With DFT (r2SCAN), we obtain for H-phase Ti2AlN a states at the Fermi level of 0.46 per eV per atom.
Calculations on La2PdPt intermetallic (space group Amm2, orthorhombic) with DFT (r2SCAN) yield a states at the Fermi level of 0.73 per eV per atom.
Calculations on CuAu2Ga2 (space group Cmc21) with DFT (r2SCAN) yield a states at the Fermi level of 0.24 per eV per atom.
Calculations on Mg6PtAg intermetallic (space group R-3m, rhombohedral) with DFT (r2SCAN) yield a states at the Fermi level of 0.28 per eV per atom.